Pt₂Pd (I4/mmm); PBEsol+DMFT; electronic specific-heat coefficient γ: 12.591 mJ/(mol K²)
SnSiGe₂ (P4̄m2); PET-OMAD-S (machine-learned potential); softest optical mode frequency at q = 0 (negative if unstable): 55.18 1/cm; orientation-averaged linear thermal expansion coefficient αL(300 K): 4.503 10⁻⁶/K; α⊥c(300 K): -3.514 10⁻⁶/K; c-axis coefficient of thermal expansion (CTE) at 300 K: 20.54 10⁻⁶/K; mean Gruneisen parameter ⟨γ⟩ (300 K): 0.523; heat capacity Cp at 300 K: 91.80 J/(mol K)
Zr₄AuZn (P4/mmm); r2SCAN; energy above the convex hull: 27 meV/atom; cohesive energy of the solid: 4.94 eV/atom; D(EF): 0.79 per eV per atom; unrenormalized Sommerfeld coefficient γ0: 11.16 mJ/(mol K²); mass per unit volume: 8.38 g/cm^3; formation energy E_f calculated with spin–orbit coupling (SOC): -0.341 eV/atom
amorphous (HfO₂)₀.₈₀₂(Sc₂O₃)₀.₁₉₈; r2SCAN+rVV10 (remark: a learned potential made the glass); vibrational entropy at 300 K: 2.36 k_B per atom; zero-point vibrational energy: 67.8 meV/atom
SrRhIrGa₂ (I4̄m2); r2SCAN; energy above the convex hull: 13 meV/atom; cohesive energy of the solid: 4.72 eV/atom; D(EF): 0.20 per eV per atom; unrenormalized Sommerfeld coefficient γ0: 2.35 mJ/(mol K²); mass per unit volume: 9.03 g/cm^3; formation energy E_f calculated with spin–orbit coupling (SOC): -0.696 eV/atom
PdNi₆In₃Sn₂ (P3̄m1); PBEsol+DMFT; electronic specific-heat coefficient γ: 18.14 mJ/(mol K²)
Hf₃TiN₄ (Pmmm); PBEsol+DMFT; electronic specific-heat coefficient γ: 7.456 mJ/(mol K²)
ZrTi₂Pd₄Sb₄ (Pm); r2SCAN; energy above the convex hull: 85 meV/atom; cohesive energy of the solid: 4.42 eV/atom; D(EF): 0.23 per eV per atom; unrenormalized Sommerfeld coefficient γ0: 6.1 mJ/(mol K²); mass per unit volume: 8.32 g/cm^3; formation energy E_f calculated with spin–orbit coupling (SOC): -0.626 eV/atom
LaPtPd₂Ga₂ (Cmmm), -1.2% equibiaxial strain in (010); PBEsol+DMFT; electronic specific-heat coefficient γ: 6.972 mJ/(mol K²)
ZrTaCr₂C₄ (R3̄m); PBEsol+DMFT; electronic specific-heat coefficient γ: 28.504 mJ/(mol K²)
Mg₂AuZn (Cmcm); r2SCAN; energy above the convex hull: 5 meV/atom; cohesive energy of the solid: 2.48 eV/atom; D(EF): 0.24 per eV per atom; unrenormalized Sommerfeld coefficient γ0: 2.24 mJ/(mol K²); mass per unit volume: 7.21 g/cm^3; formation energy E_f calculated with spin–orbit coupling (SOC): -0.419 eV/atom
CaZn₂WN₄ (Pmn2₁); r2SCAN; Cv(50 K): 28.8 J/(mol K); Cv(100 K): 71.2 J/(mol K); Cv(200 K): 123.2 J/(mol K); Cv(298 K): 152.0 J/(mol K); Cv(600 K): 184.0 J/(mol K); Cv(1000 K): 193.6 J/(mol K)
Bi₂OS₂ (C2/m); r2SCAN+rVV10; Cv(50 K): 41.5 J/(mol K); Cv(100 K): 73.5 J/(mol K); Cv(200 K): 102.0 J/(mol K); Cv(298 K): 112.5 J/(mol K); Cv(600 K): 121.5 J/(mol K); Cv(1000 K): 123.5 J/(mol K)
amorphous (Nb₂O₅)₀.₂₄₈(Ta₂O₅)₀.₁₇(TiO₂)₀.₂₂₇(TeO₂)₀.₃₅₅; r2SCAN+rVV10 (remark: a learned potential made the glass); vibrational entropy at 300 K: 2.45 k_B per atom; zero-point vibrational energy: 70.0 meV/atom
MnGa₂SeS₃ (P1); r2SCAN; Cv(50 K): 44.8 J/(mol K); Cv(100 K): 93.1 J/(mol K); Cv(200 K): 142.1 J/(mol K); Cv(298 K): 158.2 J/(mol K); Cv(600 K): 170.1 J/(mol K); Cv(1000 K): 172.9 J/(mol K)
CrHf3N5 (Cmcm); a learned potential, harmonic, at constant volume, without any electrons' part, on a structure that the potential relaxed and DFT didn't; harmonic vibrational heat capacity at T = 298 K using a machine-learning force field (MLFF): 165.6 J/(mol K)
Al₆PAs₄Sb (Pmm2); PET-OMAD-S (machine-learned potential); softest optical mode frequency at q = 0 (negative if unstable): 53.90 1/cm; orientation-averaged linear thermal expansion coefficient αL(300 K): 2.880 10⁻⁶/K; mean Gruneisen parameter ⟨γ⟩ (300 K): 0.367; heat capacity Cp at 300 K: 264.8 J/(mol K); standard entropy at 298.15 K: 346.7 J/(mol K)
amorphous Fe44Co27Ta17Nb12; r2SCAN (remark: a learned potential made the glass); vibrational entropy at 300 K: 3.90 k_B per atom; zero-point vibrational energy: 33.0 meV/atom
MgMnGa₄Se₈ (C2); r2SCAN+rVV10; phonon entropy Sph(50 K): 67 J/(mol K); phonon entropy Sph(100 K): 182 J/(mol K); phonon entropy Sph(200 K): 368 J/(mol K); phonon entropy Sph(298 K): 494 J/(mol K); phonon entropy Sph(600 K): 731 J/(mol K); phonon entropy Sph(1000 K): 907 J/(mol K)
YAl2Si2 (P-3m1); r2SCAN; energy above the convex hull: 0.0 meV/atom; cohesive energy of the solid: 4.54 eV/atom; D(EF): 0.31 per eV per atom; unrenormalized Sommerfeld coefficient γ0: 3.65 mJ/(mol K²); mass per unit volume: 3.30 g/cm^3 [expt.: Sommerfeld coefficient 5.9 mJ/(mol K²) (CaAl2Si2 type, polycrystal, sample contains up to 5% Al impurity, relaxation calorimetry)]
HfZrCSe (P6₃mc); r2SCAN; energy above the convex hull: 0.0 meV/atom; cohesive energy of the solid: 6.90 eV/atom; D(EF): 0.16 per eV per atom; unrenormalized Sommerfeld coefficient γ0: 1.48 mJ/(mol K²); mass per unit volume: 9.25 g/cm^3; formation energy E_f calculated with spin–orbit coupling (SOC): -1.350 eV/atom
Ru₂GeSi (Fm3̄m); PBEsol; softest optical mode frequency at q = 0 (negative if unstable): 190.5 1/cm; orientation-averaged linear thermal expansion coefficient αL(300 K): 8.657 10⁻⁶/K; mean Gruneisen parameter ⟨γ⟩ (300 K): 2.280; heat capacity Cp at 300 K: 93.12 J/(mol K); standard entropy at 298.15 K: 107.28 J/(mol K)
CoPdNi4 (C2/m); PBEsol+DMFT; electronic specific-heat coefficient γ: 162.42 mJ/(mol K²)
La5Si2Bi2 (Cmce); r2SCAN+rVV10; energy above the convex hull: 16 meV/atom; cohesive energy of the solid: 4.96 eV/atom; D(EF): 0.69 per eV per atom; unrenormalized Sommerfeld coefficient γ0: 14.58 mJ/(mol K²); mass per unit volume: 6.97 g/cm^3; formation energy E_f calculated with spin–orbit coupling (SOC): -0.966 eV/atom
C8H14O12Sr2 (P21/c); r2SCAN+rVV10; phonon entropy Sph(50 K): 40 J/(mol K); phonon entropy Sph(100 K): 133 J/(mol K); phonon entropy Sph(200 K): 310 J/(mol K); phonon entropy Sph(298 K): 457 J/(mol K); phonon entropy Sph(600 K): 814 J/(mol K); phonon entropy Sph(1000 K): 1152 J/(mol K)
VW₂ (001) (I4/mmm), film thickness 9.2 Å; PBEsol+DMFT; electronic specific-heat coefficient γ: 12.270 mJ/(mol K²)
Ni₁₉Ge₁₂ (C2); r2SCAN; Cv(50 K): 192 J/(mol K); Cv(100 K): 462 J/(mol K); Cv(200 K): 663 J/(mol K); Cv(298 K): 719 J/(mol K); Cv(600 K): 760 J/(mol K); Cv(1000 K): 769 J/(mol K)
CoRuAlGe (F4̄3m); r2SCAN; energy above the convex hull: 98 meV/atom; cohesive energy of the solid: 4.97 eV/atom; D(EF): 0.28 per eV per atom; unrenormalized Sommerfeld coefficient γ0: 2.68 mJ/(mol K²); mass per unit volume: 8.62 g/cm^3
Co₄Ni (110) (I4/m), film thickness 3.9 Å; PBEsol+DMFT; electronic specific-heat coefficient γ: 183.95 mJ/(mol K²)
amorphous Si93Ba7 oxynitride with 77% N; r2SCAN+rVV10 (remark: a learned potential made the glass); vibrational entropy at 300 K: 1.42 k_B per atom; zero-point vibrational energy: 107 meV/atom
Zr₁₀NiSnSb₄ (I422); r2SCAN; energy above the convex hull: 21 meV/atom; cohesive energy of the solid: 5.39 eV/atom; D(EF): 0.68 per eV per atom; unrenormalized Sommerfeld coefficient γ0: 25.6 mJ/(mol K²); mass per unit volume: 7.59 g/cm^3; formation energy E_f calculated with spin–orbit coupling (SOC): -0.702 eV/atom
K₂TlPbCl₆ (P2₁/c); r2SCAN+rVV10; energy above the convex hull: 75 meV/atom; cohesive energy of the solid: 3.14 eV/atom; D(EF): 0.18 per eV per atom; unrenormalized Sommerfeld coefficient γ0: 4.3 mJ/(mol K²); mass per unit volume: 3.88 g/cm^3; formation energy E_f calculated with spin–orbit coupling (SOC): -1.580 eV/atom